Calculated properties

## SrAg2Bi2 in P4/nmm
HSE06 with spin-orbit coupling results
SOC-induced band gap narrowing (HSE06): 0.00 eV